Simulation summary

Calculations on MnCdS2 (Cm, No. 8) with DFT (PBEsol) yield a largest atomic spin magnetic moment of 4.088 μB. With DFT (PBEsol), we obtain for H4FeO2Br2 (C2/m, No. 12) a largest atomic spin magnetic moment of 3.366 μB.